Task: estimate the r2SCAN result for CoNi₂PtSi₂ (space group P4mm).
Answer: unit cell volume 71.29 Å³, number of formula units Z 1 and volume per atom 11.88 Å³